Calculated properties

monoclinic VGaO$_{2}$ in C2/m
functional: r2SCAN+U
net magnetic moment μ: 0.00 μ_B/atom

hexagonal AlY$_{3}$N$_{2}$ in P6$_{3}$/mmc
functional: DFT (r2SCAN)
net magnetic moment μ: 0.00 μ_B/atom

Ni5Cu2Zn2 in C2/m
functional: DFT (r2SCAN)
net magnetic moment μ: 0.12 μ_B/atom

Gd6NiTe2 in P-62m
functional: DFT (r2SCAN)
net magnetic moment μ: 5.30 μ_B/atom